{"compound": "PuMnAl2", "space_group": "Cmcm", "method": "r²SCAN, harmonic", "ratio of the frequencies just above and just below the lowest phonon gap in r2SCAN (1 for a gapless spectrum)": 1.1, "E_ZPE (r2SCAN) [meV per atom]": 36.1, "S_vib(298 K, r2SCAN) [J/(mol K)]": 124.8}
{"compound": "Sr3SnSe4", "space_group": "Pmm2", "method": "r²SCAN+rVV10", "lattice vibrational entropy at 50 K [J/(mol K)]": 51.2, "lattice vibrational entropy at 100 K [J/(mol K)]": 140.8, "lattice vibrational entropy at 200 K [J/(mol K)]": 263.2, "lattice vibrational entropy at 298 K [J/(mol K)]": 339.2, "lattice vibrational entropy at 600 K [J/(mol K)]": 476.8, "lattice vibrational entropy at 1000 K [J/(mol K)]": 578.4}
{"compound": "Ni₆Zn₂C (111) surface", "space_group": "Fm3̄m", "system": "12.5 Å film", "method": "PBEsol+DMFT", "coefficient of the T-linear term in the electronic heat capacity [mJ/(mol K²)]": 13.815}
{"compound": "WMo", "space_group": "Fd-3m", "system": "(111) surface, 3.6 Å film", "method": "PBEsol+DMFT", "coefficient of the T-linear term in the electronic heat capacity [mJ/(mol K²)]": 15.720}